Simulation summary

BaWAs3 (C2/m) (at 3 GPa) was studied in DFT-r2SCAN (remark: doubtful: two programs disagree under PBEsol), where its maximum first-shell As–neighbour separation r_max equals 2.549 angstrom.
Y5LaAs6 (#12) (-1% (010) biaxial strain) was studied in DFT-r2SCAN, where its maximum first-shell As–neighbour separation r_max equals 3.001 angstrom and its strain along the (010) plane normal equals 0.613 %.